First-principles data

r²SCAN+rVV10 predicts that Ta8WOsSb2 in P-4m2 has a volume of the conventional unit cell (Z = 2) of 420.5 Å³. r²SCAN+D3(BJ) gives C7H4BrNSe in P21 a unit-cell volume (28 atoms) of 360.4 Å³.